Computed values

Calculations on CsAgZrS3 in Cmcm with DFT (r2SCAN) yield a cell volume (Z = 4) of 615.4 Å³.

With DFT (PBEsol), we obtain for orthorhombic HfSnSi2O8 in Pmmm a cell volume of 120.3 Å³ and a number of atoms in the cell of 12.

Calculations on BaTiO2S in P4/mmm with DFT (PBEsol) yield a cell volume of 79.42 Å³ and a number of formula units Z of 1.

With DFT (r2SCAN), we obtain for hexagonal ThCd2 in P6/mmm a cell volume (Z = 1) of 76.27 Å³.

With PW91, we obtain for tetragonal HfTiN2 in P4/mmm a cell volume (4 atoms) of 43.14 Å³ and a volume per atom of 10.78 Å³.

With DFT (r2SCAN), we obtain for orthorhombic CsScTe2 in Ama2 a cell volume (16 atoms) of 805.1 Å³.

With DFT (PBEsol), we obtain for cubic KNbO3 a cell volume of 63.57 Å³ and a number of formula units Z of 1.

With hybrid DFT (HSE06), we obtain for orthorhombic InGa5NPSb4 in Pmm2 a cell volume of 295.2 Å³, a number of atoms in the cell of 12 and a volume per atom of 24.60 Å³.

With rigid-ion Morse (force field), we obtain for gahnite (ZnAl2O4) a cell volume of 522.0 Å³ and a number of atoms in the cell of 56.

With GFN1-xTB (tight binding), we obtain for orthorhombic InGa2Al2P5 in C222 a cell volume of 903.1 Å³ and a number of formula units Z of 4.

Calculations on Hg3ZnSe4 in I-42m with DFT (PBEsol) yield a cell volume of 435.0 Å³ and a number of atoms in the cell of 16.

Calculations on monoclinic Si2GeN4 in P21/m with DFT (LDA) yield a cell volume of 152.1 Å³ and a number of formula units Z of 2.

Calculations on orthorhombic Ba2Zn3 in Immm with MACE-MPA-0 (machine-learned potential) yield a cell volume of 305.5 Å³, a number of atoms in the cell of 10 and a volume per atom of 30.55 Å³.

With DFT (PBEsol), we obtain for cubic Sc4Pd3PtBi4 in P-43m a cell volume (Z = 1) of 265.7 Å³.

With HISS, we obtain for φ-AgIn2 a cell volume of 269.1 Å³ and a number of formula units Z of 4.

With DFT (r2SCAN), we obtain for rhombohedral Cs2TlGdO4 in R-3m a cell volume (hexagonal axes, Z = 3) of 449.5 Å³.

With r2SCAN+rVV10, we obtain for orthorhombic RbBBr4 in Cmcm a cell volume of 790.6 Å³ and a number of atoms in the cell of 24.

Calculations on monoclinic InGa2AlAs2P2 in P2 with DFT (r2SCAN) yield a cell volume of 182.7 Å³ and a number of formula units Z of 1.

With r2SCAN+D4, we obtain for triclinic P4O7Se in P-1 a cell volume of 380.2 Å³ and a number of formula units Z of 2.

With DFT (r2SCAN), we obtain for LuIrZnSn in F-43m a cell volume (Z = 4) of 288.8 Å³.

Calculations on rhombohedral Al4NP2As in R3m with PET-MAD-S 1.6 (machine-learned potential) yield a cell volume (hexagonal axes, Z = 3) of 440.6 Å³.

With Stillinger-Weber (force field), we obtain for orthorhombic CdZn3Te2S2 in Amm2 a cell volume of 404.2 Å³, a number of formula units Z of 2 and a volume per atom of 25.26 Å³.

With N12, we obtain for tetragonal TaAgPdCu in P4/nmm a cell volume of 121.1 Å³ and a number of atoms in the cell of 8.

With SevenNet-l3i5 (machine-learned potential), we obtain for Co2Ir2CuRu2 in Pm a cell volume (14 atoms) of 183.8 Å³.